{"formula": "Pd5S2", "sg": "C2/c", "xc": "r²SCAN", "imaginary part of the dielectric constant due to interband transitions at 3 eV": 11, "imaginary part of the dielectric constant due to interband transitions at 5 eV": 5.4}
{"formula": "FeNb2O6", "sg": "P42/mnm", "xc": "r2SCAN+U", "electron DOS effective mass [m0]": 2.2, "effective density of states for electrons at room temperature [cm⁻³]": 8.4e+19, "spacing of the two lowest conduction bands in the spin channel of the CBM [eV]": 0.05, "mh* [m0]": 25, "mh* (DOS) [m0]": 26, "300 K effective density of valence-band states NV [cm⁻³]": 3.3e+21}
{"formula": "C5H10N2O2", "sg": "P2_1/c", "xc": "r2SCAN+rVV10", "H–N nearest-neighbor distance [angstrom]": 1.02, "C–H nearest-neighbor distance [angstrom]": 1.09, "C–O nearest-neighbor distance [angstrom]": 1.24}
{"formula": "NiLa2Si3", "sg": "Fmmm", "xc": "r²SCAN", "La 5d orbital occupancy per atom": 2.2, "centroid of the occupied La 5d PDOS (EF = 0) [eV]": -2.32, "La 4f orbital occupancy per atom": 0.2, "centroid of the occupied La 4f PDOS (EF = 0) [eV]": -1.78, "Ni 3d orbital occupancy per atom": 8.9, "centroid of the occupied Ni 3d PDOS (EF = 0) [eV]": -1.89}